DFT results

HSE06 hybrid DFT gives TlBa₂NbO₆ (thallium barium niobium oxide) (#148) a formation enthalpy of -2.41 eV atom⁻¹.
r2SCAN+rVV10 predicts that CaLa₂Pt₂ intermetallic (#65) has a formation enthalpy of -0.96 eV atom⁻¹.
r2SCAN meta-GGA predicts that EuMgAs₂ (europium magnesium arsenide) (#194) has a formation enthalpy of -0.91 eV atom⁻¹.
r2SCAN meta-GGA predicts that SrSmNiO4 (I4mm) has a formation enthalpy of -2.65 eV atom⁻¹.
r2SCAN+rVV10 gives Li₅NbO₅ (lithium niobium oxide) (#12) a formation enthalpy of -2.48 eV atom⁻¹.
r2SCAN meta-GGA gives Sr₂CuTcO₅ (strontium copper technetium oxide) (#47) a formation enthalpy of -2.16 eV atom⁻¹.
r2SCAN meta-GGA predicts that CsBH₄ (#129) has a formation enthalpy of -0.46 eV atom⁻¹. As measured, CsBH4 (Fm-3m) has a formation enthalpy of -63 kcal/mol.
DFT (PBE) predicts that Ca₂AgSi₃ (calcium silver silicide) (#69) has a formation enthalpy of -0.47 eV atom⁻¹.